Calculated properties

crystal, space group, functional, result
magnesium molybdenum oxide Mg3MoO6, R-3, vdW-DF-cx, net magnetic moment 0.00 μB per formula unit
Ga7Al(BF4)8, I-42m, r2SCAN meta-GGA, total magnetic moment 0.00 μB per formula unit